First-principles data

* Al2 Ga1 Yb1 Zn1 in No. 107: r2SCAN volume of the conventional unit cell 185.7 Å³, number of atoms in the cell 10
* Sr2Mg2Cd15 in R-3m: r2SCAN conventional cell volume (hexagonal axes, Z = 3) 1337 Å³
* 1T-SnS2: r2SCAN+rVV10 cell volume V 69.10 Å³, number of formula units Z 1, volume per atom 23.03 Å³
* O6 Pb1 Sn1 Sr2 in No. 123: PBEsol unit cell volume (10 atoms) 142.8 Å³